crystal	symmetry	system	experimental value	functional	remark	result
ZnAl2GeN4	I-42m	-	-	HSE	-	theoretical band gap 4.3 eV
BaSrNbO4	I4mm, #107	-	-	r²SCAN	-	mean Bader basin volume (Ba) 22.8 Å³; mean Bader basin volume (Sr) 17.6 Å³; mean Bader basin volume (Nb) 9.9 Å³; mean Bader basin volume (O) 14.3 Å³
Hf2TaC3	Pnma, #62	-	-	r²SCAN	-	nearest neighbours (Ta–C) 2.25 Å; nearest neighbours (Hf–C) 2.28 Å
Ruddlesden-Popper Ba2SnO4	I4/mmm	start: r²SCAN	-	G₀W₀@r2SCAN	-	least direct gap by G0W0 from r2SCAN 5.18 eV; excess of the least direct gap over the band gap by G0W0 from r2SCAN 0.37 eV
La3Ni4Ga2	C2/m, #12	-	-	r²SCAN	-	elastic constant (C44) 37.6 GPa; elastic constant (C55) 24.1 GPa; elastic constant (C66) 12.9 GPa; elastic constant (C15) -12.3 GPa; elastic constant (C25) -4.9 GPa; elastic constant (C35) 16.2 GPa
NaMo2O4	P-1, #2	-	-	r²SCAN	-	formation energy -2.0 eV per atom
xenotime holmium phosphate	-	holes	-	HSE	-	highest power factor over relaxation time (300 K) 18 ×10¹⁰ W/(m K² s); highest power factor over relaxation time (600 K) 50 ×10¹⁰ W/(m K² s); highest power factor over relaxation time (900 K) 68 ×10¹⁰ W/(m K² s)
GeTe	R3m	-	GeTe (trigonal, R3m): formation enthalpy = -48.5 kJ/mol, or -0.251 eV/atom (298 K)	vdW-DF-cx	-	formation energy 0.0 eV per atom
Cs3P7	P4_1, #76	-	-	HSE	-	theoretical least direct gap 3.13 eV; theoretical band gap with spin-orbit coupling 3.07 eV
Zr2TcIn	P4/mmm, #123	-	-	r²SCAN	-	density 8.22 g/cm³; energy above competing phases -9 meV/atom; cohesive energy 5.46 eV/atom; states at Fermi level 0.26 per eV per atom
SrHOCl (11-20) surface	P6_3mc, #186	10.3 Å thick film	-	r²SCAN	-	surface electron affinity 1.1 eV
SrBi2Se4	Cmcm, #63	-	-	r2SCAN+rVV10	-	electron mass (along a) 0.12 m_e; electron mass (along b) 0.24 m_e; electron mass (along c) 0.61 m_e
Ti5Cu3	P4/mmm, #123	-	-	r²SCAN	-	lowest optical phonon at the zone centre (negative if imaginary) 84.21 cm⁻¹
PtHI	Ama2, #40	-	-	r2SCAN shifted to the HSE06 gap + SOC	-	refractive index at 589 nm (along a) 4.59; refractive index at 589 nm (along b) 3.51; refractive index at 589 nm (along c) 2.40
BN	-	H migration by the interstitial mechanism, zinc-blende, charge +1	-	RPA+ on HSE06's orbitals	this method missed its lab check	migration barrier (in all three dimensions) 0.40 eV
Y2VRu5Si2	P4/mbm, #127	-	-	r²SCAN	-	nearest neighbours (Ru–Si) 2.39 Å; nearest neighbours (V–Ru) 2.65 Å; nearest neighbours (Y–Si) 2.80 Å
NbNiCuZn	P4mm, #99	-	-	r²SCAN	-	formation energy -0.1 eV per atom
La5CO4	I4/m, #87	-	-	r²SCAN	-	electrons per atom (filled shells, O 2p) 4.8; band centre from the Fermi level (filled shells, O 2p) -5.02 eV
Ca6RuTe2	P-62m, #189	-	-	r2SCAN+rVV10	-	mean Bader charge (Ca) 1.23 e; mean Bader charge (Ru) -3.86 e; mean Bader charge (Te) -1.76 e
MgZn2N2	P-3m1	-	-	r²SCAN	-	theoretical least direct gap 0.69 eV
C14H12BBrN2O2	C2/m, #12	-	-	r2SCAN+rVV10	-	formation energy -0.2 eV per atom
Cs3Nb2Cl9	P6_3/mmc, #194	-	-	r2SCAN+rVV10	-	energy above hull 0.0 meV/atom; cohesive energy 3.99 eV/atom; density 3.71 g/cm³
MgInAlTe4	I-4	In vacancy, in the growth that favours it most	-	r2SCAN+rVV10 with HSE06 band edges	further charges may be stable	formation energy with Fermi level in mid gap 1.73 eV
MgScRhO4	Imma	at 300 K	-	r²SCAN	-	frequency below which heat is carried in 100 nm grains (50%) 113 cm-1; frequency below which heat is carried in 100 nm grains (90%) 242 cm-1